L10 MnGa by r²SCAN => net spin moment 0.00 μB per atom
Na1 O2 V1 in C2/m by r2SCAN+U => net spin moment 0.00 μB per atom
Cu2MnSiSe4 in Pmn21 by r²SCAN => net spin moment 0.00 μB per atom
As1 Mg1 P1 Si1 in Cc by r2SCAN+rVV10 => net spin moment 0.00 μB per atom
Al2 Ga4 O9 in C2/m by HSE => net spin moment 0.00 μB per atom
Co1 Hf3 Mn2 in Pmmm by r²SCAN => net spin moment 0.34 μB per atom
Ba2CaNpS6 in P21/c by r2SCAN+rVV10 => net spin moment 0.00 μB per atom
LiYGe in F-43m by r2SCAN+rVV10 => net spin moment 0.00 μB per atom
wurtz-kesterite Li2ZnSnSe4 by r²SCAN => net spin moment 0.00 μB per atom
epsilon-tricobalt nitride, (11-20)-plane biaxial strain: -0.5% by r²SCAN => net spin moment 0.92 μB per atom
Lu2 Os1 Re1 Ru8 Sn5 Ta3 in P1 by r²SCAN => net spin moment 0.00 μB per atom
Co7Ge in Fm-3m by optB86b-vdW => net spin moment 1.21 μB per atom
Mo2 O7 Sn1 in P21/c by r2SCAN+rVV10 => net spin moment 0.01 μB per atom
VF3·2H2O in P21/c by r2SCAN+U+rVV10 => net spin moment 0.00 μB per atom
C1 Ge1 Pu3 in P63/mmc by r²SCAN => net spin moment 3.20 μB per atom
MgV2O2(BO3) in Pbam by r2SCAN+U => net spin moment 0.00 μB per atom